Simulation summary

At the PET-OMat-S (machine-learned potential) level, HfAuAgZn in Imm2, no. 44 shows a unit cell volume (8 atoms) of 141.5 Å³.

According to PBE, WC-type TaC in P-6m2 has a unit cell volume of 23.27 Å³ and a number of formula units Z of 1.

At the HSE06 level, LaAgTe₂ in P2₁/c, no. 14 shows a unit cell volume of 484.3 Å³, a number of atoms in the cell of 16 and a volume per atom of 30.27 Å³.

According to HSE12, Zr₆NiIn₂ in P6̄2m, no. 189 has a unit cell volume (9 atoms) of 194.0 Å³.